Simulation summary

Within r2SCAN, tetragonal Al8Fe4Ho (I4/mmm, tetragonal) is found to have a Vzz(Fe) of -2.19 ×10²¹ V/m² and an EFG asymmetry parameter η at the Fe site of 0.20. scheelite-type silver pertechnetate was studied in r2SCAN, where its vibrational Helmholtz energy A_vib at 50 K equals 63 meV per atom, its vibrational Helmholtz energy A_vib at 100 K equals 60 meV per atom, its vibrational Helmholtz energy A_vib at 200 K equals 44 meV per atom, its vibrational Helmholtz energy A_vib at 298 K equals 20 meV per atom, its vibrational Helmholtz energy A_vib at 600 K equals -89 meV per atom and its vibrational Helmholtz energy A_vib at 1000 K equals -288 meV per atom. Within HSE06, Sr2Au3Ge (R-3m) is found to have a frequency of the lowest Γ-point optical mode (negative values denote imaginary frequencies) of 32.79 cm-1. Ni3Ge2O5(OH)4 (P31m) was studied in r2SCAN+U+rVV10, where its Pugh's ratio B/G equals 2.52, its longitudinal wave velocity equals 4.98 km/s, its S-wave velocity VS equals 2.54 km/s, its mean sound speed equals 2.84 km/s, its Debye temperature TD equals 390 K and its glass limit of κ_lat equals 1.2 W/m-K. Within rVV10, rhombohedral Cl3Si (R-3, rhombohedral) (pressurized to 2 GPa) is found to have a cell volume per atom of 24.8 Å^3/atom. Within HSE06, ClF5 (I4) is found to have a calculated direct band gap of 5.53 eV. Within HSE06 + spin-orbit coupling, electrons in rhombohedral NaO6Sr3Ta (R-3c, rhombohedral) is found to have a 300 K Seebeck coefficient when doped to 1e+18 carriers per cubic centimeter of -630 μV/K, a 300 K Seebeck coefficient when doped to 1e+19 carriers per cubic centimeter of -432 μV/K, a 300 K Seebeck coefficient when doped to 1e+20 carriers per cubic centimeter of -240 μV/K and a 300 K Seebeck coefficient when doped to 1e+21 carriers per cubic centimeter of -84 μV/K. monoclinic Ag2SSeSnTe (Cc, monoclinic) was studied in HSE06, where its direction-averaged hole mass mh (harmonic mean) equals 0.263 m_e and its excess enthalpy over a mechanical mixture of Cmc21 Ag2SnSe2Te and Cmc21 Ag2SnS2Te equals -0.372 meV per atom.